Calculated properties

PET-MAD-S 1.6 (machine-learned potential) run on MgCd₂SeTe₂ in No. 156 finished: unit cell volume (6 atoms) = 194.5 Å³